C14H18MgO6 in P21/c, No. 14 by r2SCAN+rVV10 → stiffness matrix element C46 0.3 GPa
Ni5Ge in P2/m, No. 10 by rev-vdW-DF2 (remark: doubtful) → magnetic moment per atom 0.15 μB per atom
LaAlWO6 in P312, No. 149, mobile electrons by HSE06 + SOC → peak thermoelectric power factor per relaxation time at 300 K 4.4 ×10¹⁰ W/(m K² s), peak thermoelectric power factor per relaxation time at 600 K 11 ×10¹⁰ W/(m K² s), peak thermoelectric power factor per relaxation time at 900 K 16 ×10¹⁰ W/(m K² s)
CuCo5Se8 in F-43m, No. 216 by r2SCAN meta-GGA → on-site magnetic moment m_Cu -0.04 μ_B
Ba2LaAg5S6 in C2/m, No. 12, S vacancy, Wyck. 4i, x/a = 0.41, y/b = 0, z/c = 0.26 by HSE06 hybrid DFT (remark: further charges may be stable; From another starting structure this defect rearranged the whole cell, so a lower form exists, its energies are upper limits, and its levels may be wrong) → transition level (2+/0) above Ev 0.87 eV, transition level (2+/0) below Ec 1.38 eV
Zr3BTe in Cmcm, No. 63 by r2SCAN meta-GGA → calculated VBM–CBM gap 0.00 eV
Li3Pd(100) in Fm-3m, No. 225, terminated by half a plane of Li, with LiPd beneath by r2SCAN meta-GGA → E_vac − EF 2.86 eV
xenotime-type lutetium phosphate(100) by r2SCAN meta-GGA → γ_surf 0.81 J/m^2
Hf3WMo(PO4)6 in R3, No. 146 by r2SCANh → magnetic moment per atom 0.00 μB per atom
CaPd3P2 in C2/m, No. 12 by r2SCAN meta-GGA → Ca-3d N(EF) per eV per Ca atom 0.18, Pd-4d N(EF) per eV per Pd atom 0.32, P-3p N(EF) per eV per P atom 0.45
Ti3Te4 in R-3, No. 148 by DFT (PBEsol) → B0 33 GPa
SrCdAsH in P63mc, No. 186, temperature: 300 K by r2SCAN meta-GGA → 50% thermal conductivity accumulation frequency 49 cm⁻¹, 90% thermal conductivity accumulation frequency 107 cm⁻¹
La2MgTiO6 in P21/c, (10-1) surface, ending in O over O and O, from the bulk band edges by HSE06 hybrid DFT → valence band maximum below the vacuum level 7.01 eV
Cu2ZnGeSe4 (copper zinc germanium selenide) in I-4, No. 82 by r2SCAN meta-GGA → stiffness matrix element C11 93.5 GPa, stiffness matrix element C12 54.8 GPa, stiffness matrix element C13 55.8 GPa, stiffness matrix element C33 93.5 GPa, stiffness matrix element C44 41.8 GPa, stiffness matrix element C66 42.2 GPa
Ti3TaMn in C2/m, No. 12 by r2SCAN meta-GGA → rigidity modulus 55.4 GPa, E 148 GPa, Poisson ratio 0.34, density 8.01 g/cm3, bulk modulus B 153 GPa, elastic anisotropy (universal index) 0.40
TlErTe2 in R-3m, No. 166 by r2SCAN+rVV10 → specific heat capacity at constant volume cV (T = 298 K) 0.157 J/g·K
Ta2VF12 in P-1, No. 2 by r2SCAN+U+rVV10 → average partial charge on tantalum by Bader partitioning 3.28 e, average partial charge on vanadium by Bader partitioning 1.69 e, average partial charge on fluorine by Bader partitioning -0.69 e
Ca3RuO6 in P21/c, No. 14, temperature: 600 K by r2SCAN meta-GGA → lattice thermal conductivity along the a axis 1.9 W/mK, κL,b 1.7 W/mK, lattice thermal conductivity along the c axis 1.9 W/mK
cubic gallium arsenide, O substituting for As next to Mg substituting for Ga by HSE06 hybrid DFT (remark: shallow levels aren't counted) → highest stable charge state 0 e, lowest charge at which the defect is stable -2 e
ZrRu (110)/TaIr3 (110) by r2SCAN+rVV10 → W_sep 5.03 J/m^2, closest atomic contact across the interface 2.57 Å, contact potential difference (CPD) -0.217 eV
YTe3 (yttrium tritelluride) in Cmcm, No. 63 by PBEsol + SOC → TCR at 300 K 0.35 % per K, electrical resistivity at 77 K 3.4 μΩ cm, resistivity of a 8 nm nanowire along the most favorable of the three axes at 300 K 29 μΩ cm, current-weighted electron mean free path at 300 K 11 nm, Drude lifetime τD at T = 300 K 8.5 fs, electronic heat conductivity λe at 300 K by the Wiedemann–Franz–Lorenz law 41 W/mK
HfZrSiGeSe8 in I-4, No. 82, superlattice period 1 + 1 by PET-OMAD-S (machine-learned potential) → stiffness matrix element C44 16.09 GPa, highest phonon frequency at q = 0 for the cell used in the calculation 346.7 cm⁻¹, polycrystalline Poisson's ratio ν (Hill average) 0.363, longitudinal sound velocity vl (polycrystalline) 4.285 km s⁻¹, speed of sound (shear waves, polycrystal) 1.989 km s⁻¹, Debye temperature (elastic) 238.5 K
NiBe3O in P-4m2, No. 115 by r2SCAN meta-GGA → enthalpy of formation -1.34 eV per atom
UIn3(110) in Pm-3m, No. 221, UIn-terminated, with 2 In beneath by r2SCAN meta-GGA → E_vac − EF 3.24 eV